{"formula": "Ga4SnSb2Se", "sg": "I-42m", "case": "119Sn Mössbauer spectrum", "xc": "r2SCAN+rVV10", "Sn isomer shift δ (vs. CaSnO3 or SnO2) [mm/s]": 1.84, "Sn Mössbauer ΔE_Q [mm/s]": 0.08, "electric field gradient V_zz at Sn [×10²¹ V/m²]": -0.98, "asymmetry parameter of the electric field gradient at Sn": 0.00}
{"formula": "trigonal Pr2O3(0001)/monoclinic PbTi3O7(001)", "xc": "r2SCAN+rVV10", "work of separation [J/m²]": 1.78, "minimum interfacial distance [Å]": 1.85, "interface dipole [eV]": -0.690}
{"formula": "Zr3Cu4Ga2", "sg": "C2/m", "xc": "r²SCAN", "unscreened Drude ħω_p [eV]": 3.13, "minimum unscreened ħω_p over polarizations [eV]": 2.59, "lowest volume plasmon energy E_p [eV]": 14.30, "−ε′/ε″ (633 nm)": 0.12, "total solar absorptance of an opaque surface [%]": 45, "visible transmittance T_vis at a film thickness of 10 nm [%]": 31}
{"formula": "NaBaB5O9", "sg": "P21/c", "xc": "r²SCAN", "theoretical lowest direct bandgap [eV]": 5.60}
{"formula": "orthorhombic KMnF3", "sg": "Pnma", "xc": "r2SCAN+U", "average Bader volume per K atom [Å3]": 18.7, "average Bader volume per Mn atom [Å3]": 9.7, "average Bader volume per F atom [Å3]": 15.0}
{"formula": "Cs2ZrI5Br", "sg": "I4mm", "xc": "r2SCAN+rVV10", "unsigned quadrupole coupling constant (QCC) of Zr [MHz]": 10.3, "max. NQR freq. (Zr) [MHz]": 3.08, "electric field gradient V_zz at Br [×10²¹ V/m²]": 10.4, "asymmetry parameter of the electric field gradient at Br": 0.00, "unsigned quadrupole coupling constant (QCC) of Br [MHz]": 77.7, "max. NQR freq. (Br) [MHz]": 38.9}
{"formula": "AgAlTeS", "sg": "I212121", "case": "negative charge carriers (e⁻)", "xc": "r2SCAN with spin–orbit coupling", "S (300 K, doping 1e+18 cm⁻³) [uV/K]": -305, "S (300 K, doping 1e+19 cm⁻³) [uV/K]": -130, "S (300 K, doping 1e+20 cm⁻³) [uV/K]": -36}
{"formula": "BaAl2Se4", "sg": "Cccm", "case": "free holes", "xc": "HSE06 with spin–orbit coupling", "S (300 K, doping 1e+18 cm⁻³) [uV/K]": 540, "S (300 K, doping 1e+19 cm⁻³) [uV/K]": 347, "S (300 K, doping 1e+20 cm⁻³) [uV/K]": 182, "S (300 K, doping 1e+21 cm⁻³) [uV/K]": 61}
{"formula": "Cr2Ti3Sn(PO4)6", "sg": "P1", "xc": "r2SCAN+U shifted to the HSE06 gap", "RI at 589 nm (vibration direction 34° from a)": 1.71, "n at 589 nm along the indicatrix axis 36° from the crystallographic c axis": 1.81, "n at 589 nm along the indicatrix axis 54° from the crystallographic c axis": 1.83}
{"formula": "SnSb2Se5", "sg": "P1", "xc": "r2SCAN+rVV10", "cell volume per atom [Å3/atom]": 33}
{"formula": "rock-salt ScN", "sg": "Fm-3m", "case": "+1.5% uniaxial strain along [111]", "xc": "PBEsol", "D(E) averaged from about 0.2 eV below to about 0.2 eV above E_F [states/eV per atom]": 0.031, "strain-induced change in total energy [meV per atom]": 3.039, "σ_uniaxial (tensile > 0) [GPa]": 6.049}
{"formula": "Sr2CdSb2", "sg": "Cmc21", "case": "+0.5% strain applied along the [001] axis", "xc": "PBEsol", "strain-induced change in total energy [meV per atom]": 0.057, "σ_uniaxial (tensile > 0) [GPa]": 0.113}
{"formula": "Cs6CdBr8", "sg": "Fm-3m", "xc": "HSE06", "theoretical E_gap [eV]": 4.5}
{"formula": "Ti6RhP2", "sg": "P-62m", "xc": "r²SCAN", "elastic constant C11 [GPa]": 271, "elastic constant C12 [GPa]": 110, "elastic constant C13 [GPa]": 117, "elastic constant C33 [GPa]": 213, "elastic constant C44 [GPa]": 94.6}
{"formula": "amorphous Zr0.6Zn0.4O1.6 on 4H-SiC", "xc": "dielectric-dependent PBE0", "remark": "a learned potential made the glass", "theoretical insulator bandgap E_g [eV]": 5.286}
{"formula": "YTiCo11", "sg": "Imm2", "xc": "r²SCAN", "product of resistivity and electron mean free path along the least favourable axis [×10⁻¹⁶ Ω m²]": 17.2, "spin polarization P of the electric current [%]": 65}